Task: estimate the r2SCAN+rVV10 result for the 121Sb Mössbauer resonance in 2D layered perovskite Cs3Sb2I9.
Answer: Sb isomer shift relative to InSb -7.50 mm/s, quadrupole coupling eQV_zz at the Sb site 1.24 mm/s, main component V_zz of the EFG tensor at Sb -2.84 ×10²¹ V/m² and EFG asymmetry parameter η at the Sb site 0.00

Q: What does DFT (r2SCAN) give for the 121Sb Mössbauer resonance in Sr5Ge2Sb (I4/mcm)?
A: The Sb isomer shift relative to InSb is 1.36 mm/s, the quadrupole coupling eQV_zz at the Sb site is -2.09 mm/s, the main component V_zz of the EFG tensor at Sb is 4.76 ×10²¹ V/m² and the EFG asymmetry parameter η at the Sb site is 0.00.

Q: What does DFT (r2SCAN) give for the 121Sb Mössbauer resonance in La2YSbO7 (Imma)?
A: The Sb isomer shift relative to InSb is 7.98 mm/s, the quadrupole coupling eQV_zz at the Sb site is -4.79 mm/s, the main component V_zz of the EFG tensor at Sb is 10.9 ×10²¹ V/m² and the EFG asymmetry parameter η at the Sb site is 0.33.

Task: estimate the DFT (r2SCAN) result for the 121Sb Mössbauer resonance in Cu2SbAs (Amm2).
Answer: Sb isomer shift relative to InSb -1.19 mm/s, quadrupole coupling eQV_zz at the Sb site 11.83 mm/s, main component V_zz of the EFG tensor at Sb -27.0 ×10²¹ V/m² and EFG asymmetry parameter η at the Sb site 0.22